Computed values

Ta2O5-Sc2O3 glass (molar ratio 89:11) | r2SCAN+rVV10 (remark: a learned potential made the glass) | harmonic heat capacity (100 K) 0.130 J/(g K) | harmonic heat capacity (150 K) 0.192 J/(g K) | harmonic heat capacity (200 K) 0.240 J/(g K) | harmonic heat capacity (250 K) 0.277 J/(g K) | harmonic heat capacity (300 K) 0.305 J/(g K) | harmonic heat capacity (400 K) 0.342 J/(g K)
Bi3TaO7 [P-1], interstitial Bi | r2SCAN with HSE06 band edges (remark: further charges may be stable) | emission width at 300 K (hole capture at charge +1) 0.55 eV
LuNbN2 [P63/mmc] | DFT (PBEsol) (remark: without LO-TO splitting) | highest zone-center phonon frequency 663 cm-1
Y3Au2Zn3 [Cmcm, orthorhombic], (010) surface, 10.3 Å thin film | r2SCAN+SOC | density of states within about 0.2 eV of the Fermi level 0.746 states/eV per atom
Na2TeCl6 [R-3] | r2SCAN+rVV10 | energy above hull 7 meV/atom | cohesive energy 2.80 eV/atom | density 2.72 g/cm³ | formation energy with spin-orbit coupling -1.386 eV/atom
zinc-blende AlAs, migration of the Zn_Al–Vac_Al pair, q=-4 | RPA+ on r2SCAN's orbitals (remark: The guest and the vacancy have formal charges of one sign, so they may repel, and be kept together only by the definition; this method missed its lab check) | migration barrier (in all three dimensions) 1.79 eV
perovskite BaSnO3, Sn-site Sb (Sb_Sn), under the most favorable growth conditions for the defect | r2SCAN with HSE06 band edges (remark: further charges may be stable; Its formation energy is below zero at every Fermi level, so either the crystal takes up this defect in bulk, or a competing phase that would limit it isn't listed) | formation energy with Fermi level at valence band top (charge +1) -2.94 eV
Ba2IrAuN [P4/mmm, tetragonal] | r2SCAN+rVV10 | mean Bader charge (Ba) 1.29 e | mean Bader charge (Ir) -0.29 e | mean Bader charge (Au) -1.01 e | mean Bader charge (N) -1.29 e
Cd6S4SeTe [R3, rhombohedral], Cd-site Hg (Hg_Cd) (next to 3 S and 1 Se), 1-in-12 replacement | MACE-MPA-0+D3(BJ) (machine-learned potential) | substitution energy 0.90 eV
YAuAl3 [I4mm, tetragonal], (101) surface, terminated by a half-occupied layer of Y, with Al beneath | DFT (r2SCAN) | mean surface energy 1.44 J/m² | mean tensile surface stress averaged over directions 0.9 N/m
In6SnBi2 [C2/m] | r2SCAN+rVV10 | permittivity at 633 nm (ε1) -31 | permittivity at 633 nm (ε2) 26
YThCo4B4 [P4/mmm] | r2SCAN, from the Fermi surface | mean plasma frequency 3.60 eV
IrCu7Zn4 [P-1, triclinic] | DFT (r2SCAN) | states at the Fermi level per eV per atom of its element (Ir 5d) 0.69 | states at the Fermi level per eV per atom of its element (Cu 3d) 0.096 | states at the Fermi level per eV per atom of its element (Zn 3d) 0.008
K2AuP [Cmcm, orthorhombic], P vacancy defect (Vac_P), under the most favorable growth conditions for the defect | r2SCAN+rVV10 with HSE06 band edges | formation energy with Fermi level in mid gap 0.74 eV
Pm-3n Mo3Si(111) on Fm-3m Rh(111) | r2SCAN+rVV10 | work of separation 5.17 J/m² | shortest distance across 2.47 Å | contact potential -1.19 eV
Sr3Sc2Cu2O5Se2 [I4/mmm, tetragonal] | DFT (PBEsol) | volume 15.7 Å³/atom